cubic lithium iodide, +2% uniaxial strain along [001] by MACE-MPA-0 (machine-learned potential) → lowest q = 0 optical phonon frequency ν_opt (minus sign if imaginary) -36.57 cm^-1
HfLa2O5 in P21/m, #11 by GGA-PBE → calculated density 6.73 g cm⁻³, ΔE vs. competing phases 25 meV atom⁻¹, atomization energy per atom 7.28 eV atom⁻¹
NaCl-type strontium monoselenide, +4.5% shear strain between [001] and [110] by PET-OMAD-S (machine-learned potential) → E_strained − E_unstrained 3.630 meV atom⁻¹, shear stress τ 0.874 GPa
GaK2Cl5 in C2/c, #15 by r²SCAN+rVV10 → E_form -1.8 eV atom⁻¹
AlY2Si2 in Immm, #71 by r²SCAN → E_form -0.8 eV atom⁻¹
Al3Cu5Li12 in P4/mmm, #123, no spin by GGA-PBE → calculated density 2.46 g cm⁻³, atomization energy per atom 2.46 eV atom⁻¹, electronic DOS g(E_F) 0.40 per eV per atom
Mg2CdIn in P4/mmm, pair: Cd In by PET-MAD, in a cluster expansion on structures that the potential relaxed and DFT didn't → order–disorder temperature T_OD from a cluster expansion (CE) of ML-potential energies 110 K, complete disordering temperature (MLIP-based cluster expansion) 120 K, antisite fraction at 1000 K from an MLIP-based cluster expansion 50 %, cluster-expansion ordering energy based on a machine-learned interatomic potential 4 meV atom⁻¹
Pd3CdS4 in Pm-3n, #223 by r²SCAN → bulk modulus B_0 113 GPa